Computed values

formula	symmetry	method	result
Ba2IrO6	P63mc	r²SCAN	elastic constant (C11) 129 GPa; elastic constant (C12) 59.1 GPa; elastic constant (C13) 50.8 GPa; elastic constant (C33) 107 GPa; elastic constant (C44) 29.4 GPa
C8H10N2O3	Cc	r²SCAN+rVV10	elastic constant (C46) 1.8 GPa
Mn3Pd4Sn	I4/mmm	r²SCAN	elastic constant (C11) 184 GPa; elastic constant (C12) 95.1 GPa; elastic constant (C13) 127 GPa; elastic constant (C33) 182 GPa; elastic constant (C44) 84.9 GPa; elastic constant (C66) 67.8 GPa
CaLa2YSb4	P2/m	r²SCAN+rVV10	elastic constant (C44) 41.8 GPa; elastic constant (C55) 38.7 GPa; elastic constant (C66) 24.2 GPa; elastic constant (C15) -19.3 GPa; elastic constant (C25) 19.4 GPa; elastic constant (C35) -2.0 GPa
LiBa2Fe2N3	C2/c	r²SCAN	elastic constant (C11) 97.6 GPa; elastic constant (C12) 44.5 GPa; elastic constant (C13) 54.7 GPa; elastic constant (C22) 140 GPa; elastic constant (C23) 50.3 GPa; elastic constant (C33) 89.7 GPa
RhPtZn4Si2	P-6m2	r²SCAN	elastic constant (C11) 282 GPa; elastic constant (C12) 165 GPa; elastic constant (C13) 56.4 GPa; elastic constant (C33) 260 GPa; elastic constant (C44) 42.3 GPa
Ho2Ni2Pb	Cmmm	r²SCAN	elastic constant (C44) 43.3 GPa; elastic constant (C55) 33.3 GPa; elastic constant (C66) 51.0 GPa
C10H12N8S2Zn	C2/c	r²SCAN+rVV10	elastic constant (C11) 14.5 GPa; elastic constant (C12) 10.5 GPa; elastic constant (C13) 15.0 GPa; elastic constant (C22) 14.7 GPa; elastic constant (C23) 15.2 GPa; elastic constant (C33) 24.3 GPa
Sr3Y3ScSe8	R-3m	r²SCAN+rVV10	elastic constant (C11) 105 GPa; elastic constant (C12) 29.0 GPa; elastic constant (C13) 39.8 GPa; elastic constant (C33) 90.6 GPa; elastic constant (C44) 46.6 GPa; elastic constant (C14) -17.6 GPa
C3H8N10O4	P-1	r²SCAN+rVV10	elastic constant (C44) 9.9 GPa; elastic constant (C55) 10.1 GPa; elastic constant (C66) 4.7 GPa; elastic constant (C14) -7.0 GPa; elastic constant (C15) -1.2 GPa; elastic constant (C16) -0.3 GPa
Ga2Te3	P21/c	r²SCAN+rVV10	elastic constant (C46) 1.3 GPa
C14H28N4O18S2V2	P-1	r²SCAN+rVV10	elastic constant (C45) 2.9 GPa; elastic constant (C46) 5.7 GPa; elastic constant (C56) 0.4 GPa
NdMgSi2	I41/amd	r²SCAN	elastic constant (C11) 143 GPa; elastic constant (C12) 39.3 GPa; elastic constant (C13) 39.4 GPa; elastic constant (C33) 189 GPa; elastic constant (C44) 54.1 GPa; elastic constant (C66) 60.1 GPa
BiAlCl6	P21/c	r²SCAN+rVV10	elastic constant (C46) 2.2 GPa
Mg6In5	Cmmm	r²SCAN	elastic constant (C44) 15.4 GPa; elastic constant (C55) 11.8 GPa; elastic constant (C66) 17.5 GPa
La2CuMnO6	C2/m	r²SCAN+U	elastic constant (C11) 232 GPa; elastic constant (C12) 104 GPa; elastic constant (C13) 117 GPa; elastic constant (C22) 310 GPa; elastic constant (C23) 113 GPa; elastic constant (C33) 264 GPa